Calculated properties

Formula; Space group; Functional; Result
SnGe; Imm2, #44; PET-MAD-S 1.6 (machine-learned potential); "cell volume V 349.1 Å³; number of formula units Z 6; volume per atom 29.10 Å³"
cubic Sc3In; -; HSEsol; "cell volume (4 atoms) 90.80 Å³; volume per atom 22.70 Å³"